Simulation summary

perturbation theory (r2SCAN) predicts that MoLiO2 (P-1, no. 2) has an AMSET input high-frequency relative permittivity of 9.6.
perturbation theory (r2SCAN) predicts that BeMgTe2 (I-42d, no. 122) has an AMSET input high-frequency relative permittivity of 6.0.
perturbation theory (r2SCAN) gives In5TlS7 (P2_1/m, no. 11) (temperature: 900, bands: hse06, carriers: holes, doping: 19) an AMSET input high-frequency relative permittivity of 8.0.
perturbation theory (r2SCAN) predicts that Cu2ZnSiSe2S2 (C2) has an AMSET input high-frequency relative permittivity of 7.5.